Computed values

We ran DFT-r2SCAN on CaTiTeO6 (space group P-31c) (300 K) and found that its lattice thermal conductivity κL is 7.1 W/mK, its isotope-pure lattice thermal conductivity (LTC) is 7.1 W/mK, its lattice thermal conductivity including grain-boundary scattering (100 nm grains) is 4.9 W/mK, its lattice thermal diffusivity (D_lat) is 3.0 mm²/s, its constant-volume heat capacity is 2.37 MJ/(m³ K) and its heat-capacity-weighted anharmonic linewidth-to-frequency ratio in percent is 1.7. When Ca2NiMnO6 (space group P312) (600 K) is calculated with r2SCAN+U, the κ_lat (a axis) is 3.3 W/mK, the lattice thermal conductivity along [010] is 3.3 W/mK and the κph ∥ c is 17 W/mK. When MgZn2Te3 (space group Cc) (300 K) is calculated with r2SCAN+rVV10, the lattice thermal conductivity κL is 12 W/mK, the isotope-pure lattice thermal conductivity (LTC) is 12 W/mK, the lattice thermal conductivity including grain-boundary scattering (100 nm grains) is 3.9 W/mK, the lattice thermal diffusivity (D_lat) is 8.8 mm²/s, the constant-volume heat capacity is 1.33 MJ/(m³ K) and the heat-capacity-weighted anharmonic linewidth-to-frequency ratio in percent is 1.0. When ScInO3 (space group P63/mmc) (at 600 K) is calculated with DFT-r2SCAN, the lattice thermal conductivity κL is 6.2 W/mK, the isotope-pure lattice thermal conductivity (LTC) is 6.2 W/mK, the lattice thermal conductivity including grain-boundary scattering (100 nm grains) is 4.9 W/mK, the lattice thermal diffusivity (D_lat) is 2.1 mm²/s, the constant-volume heat capacity is 3.02 MJ/(m³ K) and the heat-capacity-weighted anharmonic linewidth-to-frequency ratio in percent is 4.7. We ran DFT-r2SCAN on Ga2SiO4F2 (space group Pnma) (600 K) and found that its lattice thermal conductivity κL is 5.7 W/mK, its isotope-pure lattice thermal conductivity (LTC) is 5.7 W/mK, its lattice thermal conductivity including grain-boundary scattering (100 nm grains) is 3.9 W/mK, its lattice thermal diffusivity (D_lat) is 1.6 mm²/s, its constant-volume heat capacity is 3.61 MJ/(m³ K) and its heat-capacity-weighted anharmonic linewidth-to-frequency ratio in percent is 3.1. When Sr2Ca2P2O (space group I4/mmm) (300 K) is calculated with DFT-r2SCAN, the lattice thermal conductivity κL is 4.1 W/mK, the isotope-pure lattice thermal conductivity (LTC) is 4.1 W/mK, the lattice thermal conductivity including grain-boundary scattering (100 nm grains) is 2.7 W/mK, the lattice thermal diffusivity (D_lat) is 2.6 mm²/s, the constant-volume heat capacity is 1.61 MJ/(m³ K) and the heat-capacity-weighted anharmonic linewidth-to-frequency ratio in percent is 2.8. We ran r2SCAN+U on Rh2O3(II)-type Fe2O3 (300 K) and found that its κ_lat (a axis) is 8.4 W/mK, its lattice thermal conductivity along [010] is 9.3 W/mK and its κph ∥ c is 8.4 W/mK. When Fe2O3 (haematite, R-3c) is measured, the thermal conductivity is 12.1 W/(m K) (single crystal, along c, 298 K). When Fe2O3 (hematite, R-3c) is measured, the thermal conductivity is 14.7 W/(m K) (in the basal plane, 298 K). When CoMn2O4 (space group I41/amd) (600 K) is calculated with r2SCAN+U, the κ_lat (a axis) is 10 W/mK, the lattice thermal conductivity along [010] is 10 W/mK and the κph ∥ c is 6.3 W/mK.